DFT results

Compound, Symmetry, Case, Theory, Remark, Result
jadeite (NaAlSi2O6), C2/c, (110) surface, band alignment in G0W0 (on r2SCAN's bands), -, "E_vac − E_VBM (G0W0, lowest-energy surface) 10.00 eV; surface one-shot GW electron affinity at the most stable facet 0.76 eV"
Sr3BeO4, #167, (0001) slab, band alignment in G0W0 (on r2SCAN's bands), about 1.4 eV less on a face of like energy, "E_vac − E_VBM (G0W0, lowest-energy surface) 5.65 eV; surface electron affinity from one-shot GW -0.02 eV"